Al3PAs2 (Cmc21) | PET-OMat-S (machine-learned potential) | unit cell volume 542.0 Å³ | number of atoms in the cell 24 | volume per atom 22.58 Å³
HgAg2Cl2Br2 (C2) | GFN1-xTB (tight binding) (remark: doubtful: it relaxed to a cell whose proportions differ from the given one's by over 8%) | unit cell volume 452.4 Å³ | number of atoms in the cell 14
CrB-type NbB | PET-MAD-S 1.6 (machine-learned potential) | unit cell volume 91.81 Å³ | number of atoms in the cell 8 | volume per atom 11.48 Å³
RhAgS2 (R3m) | SevenNet-l3i5 (machine-learned potential) | unit cell volume (hexagonal axes) 226.7 Å³ | number of atoms in the cell 12